DFT results

compound & symmetry & case & method & remark & result & experimental value \\
\hline
NH4BeF3 & P21/c & electrons & r²SCAN with spin–orbit coupling & - & Seebeck coefficient at 900 K (doping 1e+18 per cm³) -574 μV/K; Seebeck coefficient at 900 K (doping 1e+19 per cm³) -376 μV/K; Seebeck coefficient at 900 K (doping 1e+20 per cm³) -188 μV/K & - \\
C15H10BrFO3S & P-1 & - & r²SCAN+rVV10 & - & quadrupole coupling size (Br) 556 MHz; highest NQR line (Br) 278 MHz; field gradient Vzz (F) 27.3 ×10²¹ V/m²; field gradient's asymmetry (F) 0.22 & - \\
NaCuIn$_2$Te$_4$ & No. 82 & - & r²SCAN with spin–orbit coupling & - & r2SCAN gap with the coupling 0.62 eV & - \\
Ba$_3$MgGa$_3$ & No. 194 & - & r²SCAN & - & magnetisation 0.027 T; spin polarisation at Fermi level 18 % & - \\
Bi$_2$MnS$_4$ & No. 227 & - & r²SCAN+rVV10 & - & field gradient's asymmetry (S) 0.00; quadrupole coupling size (S) 4.91 MHz; highest NQR line (S) 2.46 MHz & - \\
EuHCl & No. 129 & - & r²SCAN & - & isochoric specific heat at 298 K 0.291 J/(g K) & - \\
Cu2ZrSe3 & C2/m & - & r²SCAN & - & mean longitudinal polar phonon 24 meV & - \\
YRu$_2$Zn$_{20}$ (110) surface & No. 227 & terminated by a half layer of RuZn, with 2 Zn beneath & r²SCAN & - & tensile surface stress averaged over directions 0.5 N/m & - \\
CdZn4Te4Se & Imm2 & Li on Zn's site, site 4d at 0 0.4 0.03, in the growth that favours it most & r²SCAN+rVV10 with HSE06 band edges & - & formation energy with Fermi level at valence band top (charge 0) 0.99 eV; formation energy with Fermi level at valence band top (charge -1) 1.03 eV & - \\
O$_{0.6364}$La$_{0.1818}$Si$_{0.1818}$ glass & - & Ba dopant on a La site (Ba$_{\mathrm{La}}$), averaged over sites, E$_F$ = E$_{VBM}$, chemical potentials from bcc Ba and dhcp La & r²SCAN & the same calculation in HSE06 failed its lab check; a learned potential made the glass & formation energy (charge 0) 3.77 eV; formation energy (charge -1) 4.26 eV & - \\
triclinic RbK6NaO & #1 & - & r²SCAN & - & volume 56.1 Å³ per atom & - \\
Pd$_3$PtSb$_2$ & No. 36 & - & r²SCAN & - & interband ε2 (3 eV) 11; interband ε2 (5 eV) 7.1 & - \\
GaAl$_3$O$_6$ & No. 148 & O self-interstitial (O$_{\mathrm{i}}$) & r²SCAN with HSE06 band edges & further charges may be stable & zero phonon line (hole capture at charge -2) 3.80 eV; relaxation energy (hole capture at charge -2) 1.83 eV; mean phonon energy (hole capture at charge -2) 50 meV; lower bound on the Huang Rhys factor (hole capture at charge -2) 36.6; classical barrier to nonradiative capture (hole capture at charge -2) 0.53 eV; emission peak if radiative (hole capture at charge -2) 1.97 eV & - \\
YGaSe$_3$ & No. 156 & - & LDA & - & formation energy -1.17 eV per atom & - \\
Zr$_2$Si$_{0.25}$Rh$_{0.75}$ & No. 140 & random solid solution & r²SCAN & - & volume 19.7 Å³ per atom & - \\
Ba$_2$PdSb$_2$ & No. 12 & - & HSE & - & computed band gap 0.00 eV & - \\
ScTiP & No. 129 & - & HSE & - & volume 16.5 Å³ per atom & - \\
C$_3$H$_7$NO$_4$ & No. 33 & - & HSE & - & computed band gap 4.92 eV & - \\
Y$_3$Cu$_4$Zn$_2$ & No. 38 & - & r²SCAN & - & mean Bader charge (Y) 1.61 e; mean Bader charge (Cu) -0.97 e; mean Bader charge (Zn) -0.47 e & - \\
InGaS & No. 14 & - & r²SCAN+rVV10 & - & magnetic moment 0.00 μB per atom & - \\
BCT-ZnO & - & temperature: 300 & Boltzmann equation in the hybrid HSE06 & - & mean lattice thermal conductivity in HSE06 at 300 K 32.9 W/(m K); lattice thermal conductivity in its worst direction at 300 K by the Boltzmann equation in HSE06 30.95 W/(m K); ratio of the best direction's lattice thermal conductivity to the worst's at 300 K by the Boltzmann equation in HSE06 1.19; mean width of the phonons, as a share of their frequency, at 300 K by the Boltzmann equation in HSE06 1.46 %; share of the lattice thermal conductivity that is tunnelling between modes at 300 K by the Boltzmann equation in HSE06 0.59 % & ZnO (P63mc): thermal conductivity = 0.6 W/(cm K) \\
CaTi$_2$Ir$_2$ & No. 139 & at a pressure of 5 GPa & SevenNet-l3i5 (machine-learned potential) & - & lowest optical phonon at the zone centre (negative if imaginary) 74.70 cm⁻¹ & - \\
CaZrSe$_3$ & No. 12 & - & r²SCAN & - & density 4.27 g/cm³; energy above competing phases 29 meV/atom; cohesive energy 4.92 eV/atom & - \\
Mn$_2$Pu$_3$N$_6$ & No. 139 & - & r²SCAN & - & formation energy -1.20 eV per atom & - \\